| formula | space group | theory | N(E) within ~0.4 eV of E$_{F}$ [states/eV per atom] | spin polarization ratio near the Fermi energy [%] | largest local spin magnetic moment μ$_{spin}$ [μ_B] | orbital moment m$_{orb}$ of the most strongly magnetic element [μ_B] |
|---|---|---|---|---|---|---|
| VTe$_{2}$ (vanadium telluride) | P$\bar{3}$m1 | r2SCAN+rVV10 | 0.707 | 71.98 | 1.641 | -0.051 |